{"formula": "CuBiO2", "sg": "P21/m", "case": "H_i, in the growth that favours it most", "xc": "r2SCAN+rVV10 with HSE06 band edges", "ΔE_f(q = +1) with the Fermi energy at the VBM [eV]": -0.30, "ΔE_f(q = 0) with the Fermi energy at the VBM [eV]": 1.51, "ΔE_f(q = -1) with the Fermi energy at the VBM [eV]": 2.85}
{"formula": "CaIn2S4", "sg": "Cccm", "case": "In vacancy, in the growth that favours it most", "xc": "r2SCAN with HSE06 band edges", "ΔE_f(q = -3) with the Fermi energy at the VBM [eV]": 6.90}
{"formula": "PtS", "sg": "P42/mmc", "case": "interstitial S, in the growth that favours it most", "xc": "r2SCAN with HSE06 band edges", "ΔE_f(q = +2) with the Fermi energy at the VBM [eV]": 2.16, "ΔE_f(q = +1) with the Fermi energy at the VBM [eV]": 2.88, "ΔE_f(q = 0) with the Fermi energy at the VBM [eV]": 3.62}
{"formula": "Y2S3 (yttrium sulfide)", "sg": "Pnma", "case": "O_S, site 4c at 0.27 0.25 0.19, in the growth that favours it most", "xc": "r2SCAN with HSE06 band edges", "ΔE_f(q = +2) with the Fermi energy at the VBM [eV]": 1.23, "ΔE_f(q = 0) with the Fermi energy at the VBM [eV]": 1.22}
{"formula": "Na2LuMoO8P", "sg": "Ibca", "case": "Mo_Lu, in the growth that favours it most", "xc": "r2SCAN with HSE06 band edges", "ΔE_f(q = +3) with the Fermi energy at the VBM [eV]": -6.00, "ΔE_f(q = +2) with the Fermi energy at the VBM [eV]": -4.43, "ΔE_f(q = +1) with the Fermi energy at the VBM [eV]": -2.03, "ΔE_f(q = 0) with the Fermi energy at the VBM [eV]": 1.67}
{"formula": "27R-silicon carbide", "case": "N_C, site 3a at 0 0 0.47, in the growth that favours it most", "xc": "r2SCAN with HSE06 band edges", "ΔE_f(q = +1) with the Fermi energy at the VBM [eV]": -1.26, "ΔE_f(q = 0) with the Fermi energy at the VBM [eV]": 1.61}
{"formula": "ordered Hg0.25Cd0.75Se", "sg": "Pmn21", "case": "V_Cd, site 4b at 0.25 0.67 0.0, in the growth that favours it most", "xc": "r2SCAN+rVV10 with HSE06 band edges", "ΔE_f(q = -2) with the Fermi energy at the VBM [eV]": 2.86}
{"formula": "Föppl-structure lithium peroxide", "case": "N_O, in equilibrium with the phases into which the crystal would decompose", "xc": "r2SCAN with HSE06 band edges", "ΔE_f(q = +1) with the Fermi energy at the VBM [eV]": 2.58, "ΔE_f(q = 0) with the Fermi energy at the VBM [eV]": 3.67, "ΔE_f(q = -1) with the Fermi energy at the VBM [eV]": 6.80}
{"formula": "LaTlGeSe4", "sg": "Pbca", "case": "Pb_Tl, in the growth that favours it most", "xc": "r2SCAN+rVV10 with HSE06 band edges", "remark": "further charges may be stable", "ΔE_f(q = +1) with the Fermi energy at the VBM [eV]": -0.44, "ΔE_f(q = -1) with the Fermi energy at the VBM [eV]": 2.61}
{"formula": "Pr5Si2O17Se3F", "sg": "P-1", "case": "H_i, in the growth that favours it most", "xc": "r2SCAN with HSE06 band edges", "ΔE_f(q = +1) with the Fermi energy at the VBM [eV]": -1.62, "ΔE_f(q = 0) with the Fermi energy at the VBM [eV]": 1.93, "ΔE_f(q = -1) with the Fermi energy at the VBM [eV]": 5.52}
{"formula": "tetragonal arsenic pentoxide", "case": "S_O, site 8b at 0.02 0.76 0.67, in equilibrium with the phases into which the crystal would decompose", "xc": "r2SCAN with HSE06 band edges", "ΔE_f(q = +1) with the Fermi energy at the VBM [eV]": 2.61, "ΔE_f(q = 0) with the Fermi energy at the VBM [eV]": 3.89}
{"formula": "ordered BeTe0.6Se0.4", "sg": "I-4m2", "case": "N_Te, site 2c at 0 0.5 0.25, in the growth that favours it most", "xc": "r2SCAN with HSE06 band edges", "ΔE_f(q = 0) with the Fermi energy at the VBM [eV]": 2.56, "ΔE_f(q = -1) with the Fermi energy at the VBM [eV]": 2.67}
{"formula": "BaSi7N10", "sg": "Pc", "case": "C_N, site 2a at 0.46 0.46 0.15, in the growth that favours it most", "xc": "r2SCAN with HSE06 band edges", "remark": "further charges may be stable", "ΔE_f(q = 0) with the Fermi energy at the VBM [eV]": 1.93, "ΔE_f(q = -1) with the Fermi energy at the VBM [eV]": 4.00}
{"formula": "Bi3LaSe6", "sg": "P21/m", "case": "Pr_La, in the growth that favours it most", "xc": "r2SCAN+rVV10 with HSE06 band edges", "ΔE_f(q = +2) with the Fermi energy at the VBM [eV]": 0.17, "ΔE_f(q = 0) with the Fermi energy at the VBM [eV]": 0.03}
{"formula": "zinc blende Ge0.5Si0.5", "case": "P_Si, in the growth that favours it most", "xc": "r2SCAN with HSE06 band edges", "remark": "further charges may be stable", "ΔE_f(q = +1) with the Fermi energy at the VBM [eV]": 0.14}
{"formula": "Bi3B5O12", "sg": "Pnma", "case": "Cl_O, site 4c at 0.34 0.25 0.15, in the growth that favours it most", "xc": "r2SCAN+rVV10 with HSE06 band edges", "ΔE_f(q = +1) with the Fermi energy at the VBM [eV]": -0.89, "ΔE_f(q = 0) with the Fermi energy at the VBM [eV]": 2.62, "ΔE_f(q = -1) with the Fermi energy at the VBM [eV]": 6.73}
{"formula": "mohite (dicopper tin trisulfide)", "case": "H_i, in the growth that favours it most", "xc": "r2SCAN with HSE06 band edges", "remark": "further charges may be stable", "ΔE_f(q = +1) with the Fermi energy at the VBM [eV]": 1.01, "ΔE_f(q = -1) with the Fermi energy at the VBM [eV]": 2.31}
{"formula": "AlLiK2H6", "sg": "R-3m", "case": "Li_Al, site 3a at 0 0 0, in equilibrium with the phases into which the crystal would decompose", "xc": "r2SCAN with HSE06 band edges", "remark": "further charges may be stable", "ΔE_f(q = +1) with the Fermi energy at the VBM [eV]": 2.56, "ΔE_f(q = 0) with the Fermi energy at the VBM [eV]": 2.32, "ΔE_f(q = -2) with the Fermi energy at the VBM [eV]": 7.26}
{"formula": "SnCdCu2Se2S2", "sg": "Fmm2", "case": "Co_Sn, in the growth that favours it most", "xc": "r2SCAN with HSE06 band edges", "ΔE_f(q = -1) with the Fermi energy at the VBM [eV]": 1.50, "ΔE_f(q = -2) with the Fermi energy at the VBM [eV]": 2.40}
{"formula": "La2GeI2", "sg": "R-3m", "case": "As_Ge, in the growth that favours it most", "xc": "r2SCAN+rVV10 with HSE06 band edges", "remark": "Its formation energy is below zero at every Fermi level, so either the crystal takes up this defect in bulk, or a competing phase that would limit it isn't listed", "ΔE_f(q = +1) with the Fermi energy at the VBM [eV]": -0.88, "ΔE_f(q = 0) with the Fermi energy at the VBM [eV]": -0.19}
{"formula": "yttrium orthoaluminate perovskite", "case": "Mg_Al, in the growth that favours it most", "xc": "r2SCAN with HSE06 band edges", "remark": "further charges may be stable", "ΔE_f(q = +1) with the Fermi energy at the VBM [eV]": 2.00, "ΔE_f(q = -1) with the Fermi energy at the VBM [eV]": 2.81}
{"formula": "stibnite Sb2S3", "sg": "Pnma", "case": "N on S's site, site 4c at 0.38 0.25 0.56, in the growth that favours it most", "xc": "r2SCAN+rVV10 with HSE06 band edges", "ΔE_f(q = +3) with the Fermi energy at the VBM [eV]": 1.42, "ΔE_f(q = +2) with the Fermi energy at the VBM [eV]": 1.79, "ΔE_f(q = -1) with the Fermi energy at the VBM [eV]": 3.22}
{"formula": "Ti2Rh2SbAs", "sg": "Pm", "case": "Sn on As's site, site 1b at 0.62 0.5 0.37, in the growth that favours it most", "xc": "r2SCAN with HSE06 band edges", "ΔE_f(q = 0) with the Fermi energy at the VBM [eV]": 0.51, "ΔE_f(q = -1) with the Fermi energy at the VBM [eV]": 0.53}
{"formula": "tetragonal zirconia", "case": "Al_i, in the growth that favours it most", "xc": "r2SCAN with HSE06 band edges", "remark": "further charges may be stable", "ΔE_f(q = +3) with the Fermi energy at the VBM [eV]": -9.60, "ΔE_f(q = +2) with the Fermi energy at the VBM [eV]": -4.74, "ΔE_f(q = +1) with the Fermi energy at the VBM [eV]": 0.31}
{"formula": "Rb2Se2", "sg": "P-62m", "case": "interstitial H, in the growth that favours it most", "xc": "r2SCAN+rVV10 with HSE06 band edges", "remark": "further charges may be stable", "ΔE_f(q = +1) with the Fermi energy at the VBM [eV]": 0.93, "ΔE_f(q = 0) with the Fermi energy at the VBM [eV]": 0.90, "ΔE_f(q = -1) with the Fermi energy at the VBM [eV]": 1.87}
{"formula": "Zn4P6S18", "sg": "C2/m", "case": "Br_S, site 8j at 0.08 0.35 0.34, in the growth that favours it most", "xc": "r2SCAN+rVV10 with HSE06 band edges", "ΔE_f(q = +1) with the Fermi energy at the VBM [eV]": 0.21, "ΔE_f(q = 0) with the Fermi energy at the VBM [eV]": 1.67, "ΔE_f(q = -1) with the Fermi energy at the VBM [eV]": 3.40}
{"formula": "TeSe5", "sg": "C2", "case": "Te vacancy, in the growth that favours it most", "xc": "r2SCAN+rVV10 with HSE06 band edges", "remark": "further charges may be stable; From another starting structure this defect rearranged the whole cell, so a lower form exists, its energies are upper limits, and its levels may be wrong", "ΔE_f(q = +2) with the Fermi energy at the VBM [eV]": 1.15, "ΔE_f(q = +1) with the Fermi energy at the VBM [eV]": 1.15, "ΔE_f(q = 0) with the Fermi energy at the VBM [eV]": 1.46, "ΔE_f(q = -1) with the Fermi energy at the VBM [eV]": 1.66, "ΔE_f(q = -2) with the Fermi energy at the VBM [eV]": 2.33}
{"formula": "SnCdAg2S4", "sg": "I-42m", "case": "Sn_Cd, in the growth that favours it most", "xc": "r2SCAN+rVV10 with HSE06 band edges", "remark": "further charges may be stable", "ΔE_f(q = +2) with the Fermi energy at the VBM [eV]": -0.26, "ΔE_f(q = +1) with the Fermi energy at the VBM [eV]": 0.37, "ΔE_f(q = 0) with the Fermi energy at the VBM [eV]": 0.99}
{"formula": "Bi14Mo5O36", "sg": "C2", "case": "Mo on Bi's site, site 4c at 0.24 0.0 0.81, in the growth that favours it most", "xc": "r2SCAN with HSE06 band edges", "remark": "further charges may be stable", "ΔE_f(q = +3) with the Fermi energy at the VBM [eV]": -5.41, "ΔE_f(q = +2) with the Fermi energy at the VBM [eV]": -3.02, "ΔE_f(q = +1) with the Fermi energy at the VBM [eV]": -0.13, "ΔE_f(q = 0) with the Fermi energy at the VBM [eV]": 2.78, "ΔE_f(q = -1) with the Fermi energy at the VBM [eV]": 5.44, "ΔE_f(q = -2) with the Fermi energy at the VBM [eV]": 8.70}
{"formula": "Sr3WN4", "sg": "Pmn21", "case": "C on N's site, site 4b at 0.2 0.69 0.55, in the growth that favours it most", "xc": "r2SCAN with HSE06 band edges", "remark": "further charges may be stable", "ΔE_f(q = +3) with the Fermi energy at the VBM [eV]": 0.19, "ΔE_f(q = +2) with the Fermi energy at the VBM [eV]": 0.88, "ΔE_f(q = +1) with the Fermi energy at the VBM [eV]": 1.39, "ΔE_f(q = 0) with the Fermi energy at the VBM [eV]": 2.10, "ΔE_f(q = -1) with the Fermi energy at the VBM [eV]": 3.69}
{"formula": "cubic Sc2O3", "sg": "Ia-3", "case": "Si on O's site, in the growth that favours it most", "xc": "r2SCAN with HSE06 band edges", "remark": "further charges may be stable", "ΔE_f(q = -2) with the Fermi energy at the VBM [eV]": 14.40}
{"formula": "ordered Ba0.5Sr0.5AgTeF", "sg": "P4mm", "case": "O_F, in the growth that favours it most", "xc": "r2SCAN with HSE06 band edges", "ΔE_f(q = 0) with the Fermi energy at the VBM [eV]": 0.62, "ΔE_f(q = -1) with the Fermi energy at the VBM [eV]": 0.69}